Simulation summary

Compound & Space group & Theory & Result \\
\hline
Mg2O8V3 & #186 & DFT-HSE06 & volume of the conventional unit cell (26 atoms) 273.0 Å³ \\
MgTa5N6 & P63/mmc & DFT-r2SCAN & volume of the unit cell (Z = 2) 254.2 Å³; volume per atom 10.59 Å³ \\